According to PBEsol, rutile VO2 [P42/mnm] (remark: doubtful) has a unit cell volume (Z = 2) of 57.34 Å³.
According to PBE, KTaO3 [Amm2] has a unit cell volume (Z = 2) of 131.0 Å³.